compound  symmetry  experiment  functional  result
ScNbO4  C2/m  -  r2SCAN shifted to the HSE06 gap  static refractive index n(0) 2.02; high-frequency dielectric constant ε∞ 4.07; refractive index at 589 nm 2.07; long-wavelength birefringence 0.060; optical anisotropy Δn (589 nm) 0.066; Vd 31
N4 Pu1 Sm2  Pbam, #55  -  r2SCAN shifted to the HSE06 gap  static refractive index n(0) 2.97; high-frequency dielectric constant ε∞ 8.82; refractive index at 589 nm 4.45; long-wavelength birefringence 0.395; optical anisotropy Δn (589 nm) 3.416; direct absorption edge (α = 1 μm⁻¹) 2.07 eV
sodium bromate (NaBrO3)  P2_13, #198  refractive index 1.6168 (cubic, at 589 nm)  r2SCAN shifted to the HSE06 gap  static refractive index n(0) 1.73; high-frequency dielectric constant ε∞ 3.00; refractive index at 589 nm 1.76; Vd 37; direct absorption edge (α = 1 μm⁻¹) 6.35 eV; calculated excess of the optical onset over the energy gap 0.00 eV
Al4 Cu1 In1 S8  R3m, #160  -  r2SCAN shifted to the HSE06 gap  static refractive index n(0) 2.47; high-frequency dielectric constant ε∞ 6.10; refractive index at 589 nm 2.61; long-wavelength birefringence 0.016; optical anisotropy Δn (589 nm) 0.015; direct absorption edge (α = 1 μm⁻¹) 2.39 eV
Al2 Br8 In1 Rb1  R-3, #148  -  r2SCAN+rVV10 shifted to the HSE06 gap  static refractive index n(0) 1.83; high-frequency dielectric constant ε∞ 3.34; refractive index at 589 nm 1.87; long-wavelength birefringence 0.010; optical anisotropy Δn (589 nm) 0.012; Vd 24
K2ZnGeS4  I-4  -  r2SCAN+rVV10 shifted to the HSE06 gap  static refractive index n(0) 2.12; high-frequency dielectric constant ε∞ 4.51; refractive index at 589 nm 2.21; long-wavelength birefringence 0.128; optical anisotropy Δn (589 nm) 0.137; Vd 17
Br1 O1 Rb3  Pnma, #62  -  r2SCAN+rVV10 shifted to the HSE06 gap  static refractive index n(0) 1.72; high-frequency dielectric constant ε∞ 2.95; refractive index at 589 nm 1.78; long-wavelength birefringence 0.032; optical anisotropy Δn (589 nm) 0.046; direct absorption edge (α = 1 μm⁻¹) 2.67 eV
Se2 Sn1 Sr1  P2_1/m, #11  -  r2SCAN+rVV10 shifted to the HSE06 gap  static refractive index n(0) 3.31; high-frequency dielectric constant ε∞ 11.0; refractive index at 589 nm 3.70; long-wavelength birefringence 0.669; optical anisotropy Δn (589 nm) 0.679; direct absorption edge (α = 1 μm⁻¹) 0.96 eV
C16H16N2O5Zn  P-1, #2  -  r2SCAN+rVV10 shifted to the HSE06 gap  static refractive index n(0) 1.69; high-frequency dielectric constant ε∞ 2.87; refractive index at 589 nm 1.73; long-wavelength birefringence 0.125; optical anisotropy Δn (589 nm) 0.134; Vd 31
K1 Nb1 Se4 Sr1  P2_1/m, #11  -  r2SCAN+rVV10 shifted to the HSE06 gap  static refractive index n(0) 2.39; high-frequency dielectric constant ε∞ 5.70; refractive index at 589 nm 2.64; long-wavelength birefringence 0.089; optical anisotropy Δn (589 nm) 0.148; direct absorption edge (α = 1 μm⁻¹) 2.69 eV
As1 O5 P1  P2_12_12_1, #19  -  r2SCAN shifted to the HSE06 gap  static refractive index n(0) 1.73; high-frequency dielectric constant ε∞ 2.99; refractive index at 589 nm 1.75; long-wavelength birefringence 0.011; optical anisotropy Δn (589 nm) 0.011; Vd 55
K5PPo  P4/mmm  -  r2SCAN+rVV10 shifted to the HSE06 gap  static refractive index n(0) 2.32; high-frequency dielectric constant ε∞ 5.37; refractive index at 589 nm 2.60; long-wavelength birefringence 0.031; optical anisotropy Δn (589 nm) 0.175; direct absorption edge (α = 1 μm⁻¹) 0.93 eV
LiBaNpN3  Cmcm  -  r2SCAN shifted to the HSE06 gap  static refractive index n(0) 2.72; high-frequency dielectric constant ε∞ 7.39; refractive index at 589 nm 2.96; long-wavelength birefringence 0.451; optical anisotropy Δn (589 nm) 0.589; direct absorption edge (α = 1 μm⁻¹) 2.72 eV
ordered Sr0.5Ca0.5Po  R-3m, #166  -  r2SCAN shifted to the HSE06 gap + SOC  static refractive index n(0) 2.68; high-frequency dielectric constant ε∞ 7.18; refractive index at 589 nm 3.27; long-wavelength birefringence 0.004; optical anisotropy Δn (589 nm) 0.012; direct absorption edge (α = 1 μm⁻¹) 1.76 eV
Ba2 Cu1 F14 Fe2 Mg1  C2/c, #15  -  r2SCAN+U shifted to the HSE06 gap  static refractive index n(0) 1.50; high-frequency dielectric constant ε∞ 2.26; refractive index at 589 nm 1.51; long-wavelength birefringence 0.012; optical anisotropy Δn (589 nm) 0.013; Vd 84
Mg1 N2 Pu1  C2/m, #12  -  r2SCAN shifted to the HSE06 gap  static refractive index n(0) 2.89; high-frequency dielectric constant ε∞ 8.37; refractive index at 589 nm 3.34; long-wavelength birefringence 0.322; optical anisotropy Δn (589 nm) 0.864; direct absorption edge (α = 1 μm⁻¹) 1.96 eV
C6H12Cl4N2O2Sn  P-1, #2  -  r2SCAN+rVV10 shifted to the HSE06 gap  static refractive index n(0) 1.69; high-frequency dielectric constant ε∞ 2.84; refractive index at 589 nm 1.71; long-wavelength birefringence 0.096; optical anisotropy Δn (589 nm) 0.106; Vd 41
CsTl4Br5  Immm  -  r2SCAN+rVV10 shifted to the HSE06 gap  static refractive index n(0) 2.06; high-frequency dielectric constant ε∞ 4.26; refractive index at 589 nm 2.16; long-wavelength birefringence 0.015; optical anisotropy Δn (589 nm) 0.013; Vd 14
Ba2FeTeO6  C2/m  -  r2SCAN+U shifted to the HSE06 gap  static refractive index n(0) 1.99; high-frequency dielectric constant ε∞ 3.96; refractive index at 589 nm 2.04; long-wavelength birefringence 0.027; optical anisotropy Δn (589 nm) 0.042; direct absorption edge (α = 1 μm⁻¹) 2.90 eV
CsSbPoO6  Imma  -  r2SCAN shifted to the HSE06 gap  static refractive index n(0) 2.10; high-frequency dielectric constant ε∞ 4.39; refractive index at 589 nm 2.44; long-wavelength birefringence 0.097; optical anisotropy Δn (589 nm) 0.139; direct absorption edge (α = 1 μm⁻¹) 1.98 eV
RbUO3Br  P21/m  -  r2SCAN shifted to the HSE06 gap  static refractive index n(0) 1.86; high-frequency dielectric constant ε∞ 3.45; refractive index at 589 nm 1.92; long-wavelength birefringence 0.076; optical anisotropy Δn (589 nm) 0.123; Vd 18
Ba1 Ge1 Li2 Se3 Te1  Cm, #8  -  r2SCAN+rVV10 shifted to the HSE06 gap  static refractive index n(0) 2.40; high-frequency dielectric constant ε∞ 5.75; refractive index at 589 nm 2.57; long-wavelength birefringence 0.067; optical anisotropy Δn (589 nm) 0.097; direct absorption edge (α = 1 μm⁻¹) 2.88 eV
Al2 O8 Sr3 Ti1  P-3m1, #164  -  r2SCAN shifted to the HSE06 gap  static refractive index n(0) 1.89; high-frequency dielectric constant ε∞ 3.57; refractive index at 589 nm 1.93; long-wavelength birefringence 0.038; optical anisotropy Δn (589 nm) 0.039; Vd 29
Cl6 Mn1 V1  P1, #1  -  r2SCAN+U+rVV10 shifted to the HSE06 gap  static refractive index n(0) 2.17; high-frequency dielectric constant ε∞ 4.72; refractive index at 589 nm 2.16; long-wavelength birefringence 0.280; optical anisotropy Δn (589 nm) 0.698; direct absorption edge (α = 1 μm⁻¹) 1.54 eV